Calculated properties

crystal & symmetry & system & measured & functional & result \\
\hline
SrLuCuS$_3$ & Cmcm & - & - & GGA-PBE & mass density 5.48 g/cc; ΔE vs. competing phases -46 meV per atom; cohesive energy E$_c$ 4.75 eV/atom \\
Fe$_3$UB$_2$ & P6/mmm & - & - & GGA-PBE & mass density 11.13 g/cc; ΔE vs. competing phases -79 meV per atom; cohesive energy E$_c$ 6.02 eV/atom; DOS(E$_F$) 0.62 per eV per atom \\
CaMn2Al2 & Immm & - & - & r²SCAN & mass density 3.47 g/cc; cohesive energy E$_c$ 3.27 eV/atom; DOS(E$_F$) 0.491 per eV per atom \\
GePN$_3$ & Cc & - & - & r2SCAN+rVV10 & mass density 4.08 g/cc; ΔE vs. competing phases 24 meV per atom; cohesive energy E$_c$ 4.73 eV/atom \\
Ba$_2$GdWO$_6$ & C2/m & - & - & r2SCAN+U & mass density 7.76 g/cc \\
CoNiGa$_3$ & P3m1 & - & - & r²SCAN & mass density 8.06 g/cc; cohesive energy E$_c$ 3.88 eV/atom; DOS(E$_F$) 0.49 per eV per atom \\
MoO(PO$_4$) & P4/n & - & density 4.06 g/cm³ (single crystal, directly measured density) & r2SCAN+U & mass density 4.18 g/cc; ΔE vs. competing phases -22 meV per atom \\
YB$_3$C$_3$ & Pm$\bar{3}$n & spin polarisation off & - & GGA-PBE & mass density 4.71 g/cc; cohesive energy E$_c$ 6.71 eV/atom \\
Li4CuOF4 & P4/nmm & - & - & r²SCAN & mass density 3.63 g/cc; cohesive energy E$_c$ 4.30 eV/atom \\
CrVO4 & I41md & - & - & r2SCAN+U & mass density 4.72 g/cc; ΔE vs. competing phases 51 meV per atom \\
LuScFe$_3$Co & R$\bar{3}$m & - & - & r²SCAN & mass density 8.25 g/cc; ΔE vs. competing phases 3 meV per atom; cohesive energy E$_c$ 4.71 eV/atom; DOS(E$_F$) 0.29 per eV per atom \\
RbLuBr$_4$ & I4$_1$/a & - & - & GGA-PBE & mass density 3.86 g/cc; ΔE vs. competing phases 52 meV per atom; cohesive energy E$_c$ 3.52 eV/atom \\
AlSi$_3$C$_4$H & P$\bar{3}$m1 & - & - & r²SCAN & mass density 2.83 g/cc; ΔE vs. competing phases 86 meV per atom; cohesive energy E$_c$ 5.79 eV/atom \\
In$_2$GaN$_3$ & Immm & - & - & GGA-PBEsol & mass density 8.163 g/cc; average nearest-neighbour interatomic distance 2.204 Å; length of lattice vector a 3.179 Å; lattice parameter b 4.552 Å; length of lattice vector c 9.597 Å; ⟨d$_{NN}$⟩ (In site, 6-fold coordination) 2.295 Å \\
SrIBr & Pnma & - & - & vdW-DF3-opt2 & mass density 5.00 g/cc; ΔE vs. competing phases -33 meV per atom \\
VFeSb & F-43m & - & - & r2SCAN+rVV10 & mass density 7.73 g/cc; cohesive energy E$_c$ 4.35 eV/atom; DOS(E$_F$) 0.12 per eV per atom \\
Li$_2$Ni$_3$CuGe$_2$ & R3m & - & - & r²SCAN & mass density 7.28 g/cc; cohesive energy E$_c$ 3.87 eV/atom; DOS(E$_F$) 0.40 per eV per atom \\
Si$_2$O(BO$_3$)$_2$ & C2 & - & - & r²SCAN & mass density 2.27 g/cc; ΔE vs. competing phases 33 meV per atom; cohesive energy E$_c$ 6.55 eV/atom \\
Rb$_2$Mn$_3$O$_2$(SeO$_3$)$_2$ & C2 & - & - & r²SCAN & mass density 4.13 g/cc; cohesive energy E$_c$ 4.10 eV/atom \\
Pb$_2$Al$_2$O$_5$ & C2/c & - & Pb2Al2O5 (cubic): density 6650 kg/m³, or 6.65 g/cm³ & r²SCAN & mass density 6.48 g/cc; ΔE vs. competing phases 98 meV per atom; cohesive energy E$_c$ 5.30 eV/atom \\
Y2RuI2 & P-3m1 & - & - & r2SCAN+rVV10 & mass density 5.79 g/cc; cohesive energy E$_c$ 4.55 eV/atom; DOS(E$_F$) 0.209 per eV per atom \\
BaCu$_2$Pd$_4$O$_8$ & Cmmm & - & - & r²SCAN & mass density 6.86 g/cc; ΔE vs. competing phases 75 meV per atom; cohesive energy E$_c$ 4.20 eV/atom; DOS(E$_F$) 0.46 per eV per atom \\
PbCrO(BO$_3$) & Pnma & - & - & r²SCAN & mass density 6.51 g/cc; ΔE vs. competing phases -22 meV per atom; cohesive energy E$_c$ 5.62 eV/atom \\
LaSnF$_7$ & Pmmn & - & - & r²SCAN & mass density 5.00 g/cc; ΔE vs. competing phases 62 meV per atom; cohesive energy E$_c$ 4.94 eV/atom \\